[r2SCAN+rVV10] eta-Ti3N2: density of states within about 0.2 eV of the Fermi level = 0.403 states/eV per atom
[WC] RaCd2Bi2 (P-3m1): density of states within about 0.2 eV of the Fermi level = 0.087 states/eV per atom
[DFT (r2SCAN)] Ti2Rh (No. 139), (100) plane strained biaxially by -1%: density of states within about 0.2 eV of the Fermi level = 0.434 states/eV per atom, mean Fermi velocity = 4.315 10⁵ m/s, energy relative to the unstrained cell = 3.120 meV/atom, mean in-plane stress, positive in tension = -3.225 GPa
[hybrid DFT (HSE06)] Ga5N4P (R3m): density of states within about 0.2 eV of the Fermi level = 0.038 states/eV per atom